When amorphous Ge–As–Sb–Se (17 at.% Ge, 9 at.% As, 13 at.% Sb and 61 at.% Se) is calculated with r2SCAN with HSE06's shift (remark: a learned potential made the glass; this method failed a lab check: Tauc gap, between like materials), the calculated Tauc gap is 1.587 eV.